Formula; Space group; Theory; Result
NiPtB2O6; R-3, rhombohedral; r²SCAN+U; "hole effective mass in the ab plane 2.5 m0; c-axis hole mass m_h,c 2.2 m0"
AgSbSO2F6; P21/c, monoclinic; r2SCAN; "energy above the convex hull 1 meV atom⁻¹; cohesive energy (E_coh) 3.67 eV/atom; theoretical density 4.03 g/cm³; ΔH_f (incl. SOC) -1.907 eV/atom"
KBaFe2Br8 (potassium barium iron bromide); P1, triclinic; r²SCAN+U+rVV10 shifted to the HSE06 gap; "long-wavelength index of refraction 1.87; ion-clamped dielectric constant 3.50; index of refraction at 589 nm 1.97; Δn(λ → ∞) 0.052; birefringence at 589 nm 0.091; direct-transition absorption onset at α = 1 × 10⁴ cm⁻¹ 2.60 eV"
NdRh2Si2 (neodymium rhodium silicide); I4/mmm, tetragonal; r2SCAN; "neodymium 5d occupation number per atom 2.2; occupied Nd 5d band centre relative to E_F -2.85 eV; rhodium 4d occupation number per atom 8.3; occupied Rh 4d band centre relative to E_F -3.39 eV; silicon 3p occupation number per atom 2.7; occupied Si 3p band centre relative to E_F -3.81 eV"
Sc5NiTe2 (scandium nickel telluride); Pbam, orthorhombic; r2SCAN; mean atomic volume 22.0 Å³ per atom
Ba-Ru-Al compound BaRu2Al9; P6/mmm, hexagonal; r2SCAN; ρ × λ (worst axis) 26.7 ×10⁻¹⁶ Ω m²
Y-Co-Al compound Y2Co2Al; Immm, orthorhombic; r²SCAN+DMFT at 600 K with a fixed double counting, paramagnetic; DMFT spectral gap in the paramagnetic state 0.0 eV
ZrMnNiSi2 (zirconium manganese nickel silicide); I-4m2, tetragonal; r2SCAN; "stiffness matrix element C11 234 GPa; stiffness matrix element C12 111 GPa; stiffness matrix element C13 92.9 GPa; stiffness matrix element C33 251 GPa; stiffness matrix element C44 87.2 GPa; stiffness matrix element C66 81.0 GPa"